Task: estimate the r2SCAN meta-GGA result for neodymium indium carbide (Nd3InC) (Pm-3m).
Answer: plasma frequency 1.51 eV, rms Fermi velocity 2.90 ×10⁵ m/s and resistivity times mean free path 65.9 ×10⁻¹⁶ Ω m²

Task: estimate the r2SCAN meta-GGA result for YScAgAu intermetallic (F-43m).
Answer: plasma frequency 4.42 eV, rms Fermi velocity 5.15 ×10⁵ m/s and resistivity times mean free path 13.5 ×10⁻¹⁶ Ω m²

Q: What does r2SCAN meta-GGA give for scandium iron phosphide (ScFeP) (P-62m)?
A: The plasma frequency is 2.28 eV, the rms Fermi velocity is 2.77 ×10⁵ m/s, the resistivity times mean free path is 28.9 ×10⁻¹⁶ Ω m², the lowest plasma frequency is 1.51 eV, the highest plasma frequency is 3.31 eV and the resistivity times mean free path along best axis is 14.5 ×10⁻¹⁶ Ω m².

Task: estimate the r2SCAN+rVV10 result for Cs3IBr (P2_1/m).
Answer: plasma frequency 1.10 eV, rms Fermi velocity 3.76 ×10⁵ m/s, resistivity times mean free path 154 ×10⁻¹⁶ Ω m², lowest plasma frequency 0.24 eV, highest plasma frequency 1.87 eV and resistivity times mean free path along best axis 54.0 ×10⁻¹⁶ Ω m²

Q: What does r2SCAN meta-GGA give for Li13Cd3 intermetallic (Amm2)?
A: The plasma frequency is 4.75 eV, the rms Fermi velocity is 6.49 ×10⁵ m/s, the resistivity times mean free path is 15.2 ×10⁻¹⁶ Ω m², the lowest plasma frequency is 4.52 eV, the highest plasma frequency is 4.93 eV and the resistivity times mean free path along best axis is 14.5 ×10⁻¹⁶ Ω m².

Q: What does r2SCAN meta-GGA give for TiTaCrCo intermetallic (F-43m)?
A: The plasma frequency is 3.15 eV, the rms Fermi velocity is 3.78 ×10⁵ m/s and the resistivity times mean free path is 20.2 ×10⁻¹⁶ Ω m².

Task: estimate the r2SCAN meta-GGA result for Pd6CuGa (P4/mmm).
Answer: plasma frequency 5.26 eV, rms Fermi velocity 3.99 ×10⁵ m/s, resistivity times mean free path 8.45 ×10⁻¹⁶ Ω m², lowest plasma frequency 5.22 eV, highest plasma frequency 5.32 eV and resistivity times mean free path along best axis 8.40 ×10⁻¹⁶ Ω m²

Task: estimate the r2SCAN meta-GGA result for La4Mg3Pd intermetallic (P4/mmm).
Answer: plasma frequency 3.09 eV, rms Fermi velocity 3.61 ×10⁵ m/s, resistivity times mean free path 21.1 ×10⁻¹⁶ Ω m², lowest plasma frequency 3.00 eV, highest plasma frequency 3.14 eV and resistivity times mean free path along best axis 19.6 ×10⁻¹⁶ Ω m²

Q: What does r2SCAN meta-GGA give for Ta2PtAl3 intermetallic (R-3m)?
A: The plasma frequency is 3.94 eV, the rms Fermi velocity is 4.84 ×10⁵ m/s, the resistivity times mean free path is 16.1 ×10⁻¹⁶ Ω m², the lowest plasma frequency is 3.79 eV, the highest plasma frequency is 4.22 eV and the resistivity times mean free path along best axis is 15.1 ×10⁻¹⁶ Ω m².

Task: estimate the r2SCAN meta-GGA result for Sc8FeCo2 intermetallic (C2/m).
Answer: plasma frequency 1.70 eV, rms Fermi velocity 1.41 ×10⁵ m/s, resistivity times mean free path 25.8 ×10⁻¹⁶ Ω m², lowest plasma frequency 1.10 eV, highest plasma frequency 2.38 eV and resistivity times mean free path along best axis 14.0 ×10⁻¹⁶ Ω m²

Q: What does r2SCAN meta-GGA give for W3Fe3C (Fd-3m)?
A: The plasma frequency is 2.60 eV, the rms Fermi velocity is 2.16 ×10⁵ m/s, the resistivity times mean free path is 17.1 ×10⁻¹⁶ Ω m² and the spin polarisation of current is 1 %.

Task: estimate the r2SCAN meta-GGA result for Lu2Zn17 intermetallic (R-3m).
Answer: plasma frequency 4.41 eV, rms Fermi velocity 7.47 ×10⁵ m/s, resistivity times mean free path 19.8 ×10⁻¹⁶ Ω m², lowest plasma frequency 4.34 eV, highest plasma frequency 4.54 eV and resistivity times mean free path along best axis 19.2 ×10⁻¹⁶ Ω m²